Computed values

HSE gives C18H12N6 (P-1) a computed minimum vertical gap between the valence and conduction bands of 3.95 eV and a computed band gap in the presence of spin-orbit coupling of 3.85 eV.
r²SCAN predicts that Sr2Fe2OS2F2 (#139) (temp. 300 K) has a κL of 2.8 W/(m·K), an isotopically pure κph of 2.8 W/(m·K), a κL at 100 nm grain size of 2.2 W/(m·K), a lattice contribution to the thermal diffusivity of 1.2 mm²/s, a ρc_v of 2.32 MJ/(m³ K) and a Cv-weighted anharmonic phonon linewidth as % of frequency of 4.7.
r2SCAN + spin-orbit coupling gives Ag5AuF6 (#12) (remark: The undoped crystal's own electrons and holes change the coefficient by 10 μV/K or more up to 10¹⁸ per cm³ at 600 K and up to 10²⁰ at 900 K, and the second set's often at heavier doping and lower temperature too. Those values, of which some even have their sign reversed, hang on the gap, and on giving electrons and holes the same relaxation time. r2SCAN usually makes a gap too narrow. HSE06 gives these bands a gap of 1.76 eV) an intrinsic S at 600 K of -268 μV/K and an intrinsic S at 900 K of -252 μV/K.
HSE predicts that LaTi3O7 (#11) has a largest absolute integrated magnetization in any Ti atomic sphere of 0.52 Bohr magnetons.
r2SCAN+rVV10 predicts that ThHTeI (R3m) (at 600 K) has a median group velocity vg of the heat carriers in the most thermally resistive direction of 1.3 km s⁻¹ and a median relaxation time of heat-carrying phonons along the lowest-κ direction of 45 ps.
r²SCAN predicts that Sc2Mn3Si (#5) has a ⟨V_Bader⟩(Sc) of 11.9 Å3, a ⟨V_Bader⟩(Mn) of 17.7 Å3 and a ⟨V_Bader⟩(Si) of 21.7 Å3.
HSE gives LuBr2I (Cmcm) a computed VBM–CBM gap of 3.49 eV.
r2SCAN+rVV10 gives melt-quenched amorphous Hf–La–Ta–O (19.2 at.% Hf, 12.6 at.% La, 3.1 at.% Ta and 65.1 at.% O) (remark: a learned potential made the glass; this method failed its lab check; its conductivities tend to be low) a thermal conductivity at 300 K from Allen-Feldman theory of 0.757 W/(m·K) and a thermal diffusivity at 300 K of 0.323 mm²/s.
r²SCAN gives a (001)-oriented Ba3SiO4 surface (#140) a surface energy σ of 0.27 J/m².
r²SCAN predicts that VMoB2 (#26) has a cell volume per atom of 9.7 Å³ per atom.
HSEsol predicts that Ta2Nb2AsSb3 (Pmm2) has an average DOS within approximately ±0.2 eV of the Fermi level of 0.162 states/eV per atom.
r²SCAN gives MgTiZn2 (#123) a bulk elastic modulus of 88 GPa.
r2SCAN + spin-orbit coupling predicts that copper indium selenophosphate (CuInP2Se6) (#163) (remark: The undoped crystal's own electrons and holes change the coefficient by 10 μV/K or more up to 10¹⁹ per cm³ at 600 K and up to 10²⁰ at 900 K, and the second set's often at heavier doping and lower temperature too. Those values, of which some even have their sign reversed, hang on the gap, and on giving electrons and holes the same relaxation time. r2SCAN usually makes a gap too narrow) has a 300 K conductivity-to-relaxation-time ratio (undoped) of 0.00012 ×10¹⁸ per Ω m s, a 600 K conductivity-to-relaxation-time ratio (undoped) of 0.067 ×10¹⁸ per Ω m s and a 900 K conductivity-to-relaxation-time ratio (undoped) of 0.63 ×10¹⁸ per Ω m s.
r²SCAN predicts that MgZnHfTiN4 (#10) ((001) biaxial strain, ε = -1.2%) has a longest center-to-vertex distance in the Hf coordination polyhedron of 2.167 angstrom and an εzz (z normal to the (001) plane) of 0.545 %.
r²SCAN gives SrSc4Al5 (#123) a DOS at the Fermi level of 0.42 per eV per atom.
HSE predicts that SrNi2Te3O8Cl2 (P21/c) has a largest absolute integrated magnetization in any Ni atomic sphere of 1.71 Bohr magnetons.
r2SCAN+rVV10 predicts that UCl2F (Cmcm) has an exfoliation energy of 9.2 meV/Å^2, an exfoliation energy per atom of 37 meV per atom and an exfoliation energy from a more stable stacking of 13.8 meV/Å^2.
GAM predicts that InGaSb2O8 (P-1) (remark: doubtful: it includes the strain energy of another functional's geometry) has an E_form of -1.41 eV/atom.
B3PW91 predicts that gallium on the silicon site (site 2 of 2) in Sn3Si3N8 (#5) (1 out of 6) has a computed E_LUMO − E_HOMO of 0.000 eV, a net μ_spin per cell of 1 Bohr magnetons and a maximum site-projected spin moment of 0.148 Bohr magnetons.
HSE gives a vacancy on the antimony sublattice in Li3SmSb2 (#164) (remark: further charges may be stable; 4f levels left out) a (+1/0) donor level above the valence band of 0.07 eV and a (+1/0) donor level below the conduction band of 0.00 eV.
r²SCAN gives Li4SrGa (#51) a density ρ of 2.13 g cm⁻³, an energy relative to competing phases of 42 meV per atom, an atomization energy per atom of 1.97 eV/atom and a density of states at the Fermi level of 0.46 per eV per atom.
HSE gives a neutral zinc antisite on the magnesium site in Sr2MgZnBi4 (#5) (32-atom supercell, referenced to the pure elements) (remark: doubtful: it includes the strain energy of another functional's geometry) a formation enthalpy of 0.77 eV.
r²SCAN predicts that Ca3RuN3 (#176) has a PDOS(EF) of calcium 3d orbitals per eV per atom of Ca of 0.14, a PDOS(EF) of ruthenium 4d orbitals per eV per atom of Ru of 0.46 and a PDOS(EF) of nitrogen 2p orbitals per eV per atom of N of 0.12.
r²SCAN predicts that CsFeIO6 (#149) has an E above hull of 39 meV per atom, an atomization energy per atom of 3.63 eV/atom, a density ρ of 4.51 g cm⁻³ and a spin-orbit-corrected formation energy per atom of -0.996 eV/atom.